Computed values

Q: What does r2SCAN give for Rb2SbClF4 (space group Cmcm)?
A: The cell volume V is 664.6 Å³ and the number of formula units Z is 4.

Q: What does SevenNet-0 (machine-learned potential) give for MgB4 (space group Pnma, #62)?
A: The cell volume V is 177.7 Å³ and the number of atoms in the cell is 20.

Task: estimate the r2SCAN result for Bi2Mg2LiK (space group P-3m1, #164).
Answer: cell volume V 177.2 Å³, number of formula units Z 1 and volume per atom 29.54 Å³

Q: What does r²SCAN+rVV10 give for Mo2WMgSe6 (space group P-1, #2)?
A: The cell volume V is 816.4 Å³ and the number of formula units Z is 4.

Task: estimate the MACE-MPA-0 (machine-learned potential) result for HfZrBa2O6 (space group P4/mmm, #123).
Answer: cell volume V 151.5 Å³ and number of atoms in the cell 10

Q: What does r2SCAN give for C15 Pd2Sr?
A: The cell volume V is 488.0 Å³, the number of atoms in the cell is 24 and the volume per atom is 20.33 Å³.

Q: What does PBE give for GeSnO4 (space group P2_1/c, #14)?
A: The cell volume V is 133.5 Å³ and the number of atoms in the cell is 12.

Q: What does r2SCAN give for Gd2CI (space group R-3m, #166)?
A: The cell volume V (hexagonal axes) is 285.2 Å³, the number of formula units Z is 3 and the volume per atom is 23.77 Å³.

Q: What does optPBE-vdW give for VMgGe (space group P4/nmm, #129)?
A: The cell volume V (Z = 2) is 101.5 Å³.

Task: estimate the BEEF-vdW result for Au2NiSn (space group R3m).
Answer: cell volume V (hexagonal axes) 235.1 Å³, number of atoms in the cell 12 and volume per atom 19.59 Å³

Q: What does PBEsol give for Be2YC4 (space group Cmcm, #63)?
A: The cell volume V is 338.8 Å³ and the number of formula units Z is 4.

Task: estimate the r²SCAN+rVV10 result for Bi30GdLaO16Se32 (space group Pm, #6).
Answer: cell volume V 1911 Å³, number of formula units Z 1 and volume per atom 23.89 Å³

Task: estimate the LDA result for ZnSe.
Answer: cell volume V (8 atoms) 174.6 Å³

Q: What does MACE-MPA-0 (machine-learned potential) give for SrO2 (space group I4_1/amd, #141)?
A: The cell volume V is 239.7 Å³ and the number of formula units Z is 4.

Q: What does r2SCAN give for Ga2SrBaSe5 (space group Pbca, #61)?
A: The cell volume V (Z = 8) is 2021 Å³.

Q: What does r2SCAN give for Ga6InCd2Zn3Sr3 (space group C2, #5)?
A: The cell volume V is 656.7 Å³, the number of formula units Z is 2 and the volume per atom is 21.89 Å³.